Ag2 Al1 Au1 (P4/mmm) | DFT (PBEsol) | volume of the unit cell (Z = 1) 65.26 Å³ | volume per atom 16.32 Å³
Ir1 V7 (Im-3m) | mBEEF (remark: doubtful: the cell isn't fully relaxed) | volume of the conventional unit cell (Z = 2) 209.5 Å³
Cs1 Nb1 Np1 O6 (Imma) | r²SCAN+U | cell volume (Z = 4) 620.3 Å³
K7TaAs4 (Pmn21) | HSEsol | volume of the conventional unit cell 760.6 Å³ | number of formula units Z 2